First-principles data

| Compound | Space group | Case | Functional | Remark | Result |
|---|---|---|---|---|---|
| PtNi3Si4 | P2_1/m | - | DFT (r2SCAN) | - | volume 12.7 Å³/atom |
| TaSe2 | - | nanosheet | HSE06+D3(BJ) | - | work function 4.71 eV |
| Y8C2BiP3 | Amm2 | - | DFT (r2SCAN) | - | formation energy -0.94 eV/atom |
| InPrBa3S6 | R-3c | - | r2SCAN+rVV10 | - | volume 27.2 Å³/atom |
| Cu4ZnGe | Cmcm | - | DFT (r2SCAN) | - | states at the Fermi level per eV per atom of its element (Cu 3d) 0.11; states at the Fermi level per eV per atom of its element (Zn 3d) 0.008; states at the Fermi level per eV per atom of its element (Ge 4s) 0.060; states at the Fermi level per eV per atom of its element (Ge 4p) 0.63 |
| Cu2AgPSe4 | Pmn2_1 | - | DFT (r2SCAN) | - | shear modulus 23 GPa; Young's modulus 61 GPa |
| AlFe6Ge | P-6m2 | alternating spin-up and spin-down (0001) planes | LDA (VWN) | doubtful: it includes the strain energy of another functional's geometry | energy relative to the ferromagnetic start 48.83 meV per Fe atom |
| AlZn5Ti2 | Pbam | - | DFT (r2SCAN) | - | states at the Fermi level 0.48 per eV per atom |
| La4Ni2In3 | P2/m | - | DFT (r2SCAN) | - | volume 26.5 Å³/atom |
| CuSeO4·5H2O (01-1) | P-1 | top layer O (out of O2H), then H, OH, OH (out of O2H) and OH | r2SCAN+rVV10 | - | moment within spheres of topmost atoms (Cu) 0.74 μB |
| Ba3IrC3N3 | P6_3/m | electron transport | HSE06+SOC | - | Seebeck coefficient at 600 K (doping 1e+18 per cm³) -538 μV/K; Seebeck coefficient at 600 K (doping 1e+19 per cm³) -341 μV/K; Seebeck coefficient at 600 K (doping 1e+20 per cm³) -160 μV/K |
| NaBiTe2 | Fd-3m | (100) surface | DFT (r2SCAN) | - | surface energy 0.23 J/m2 |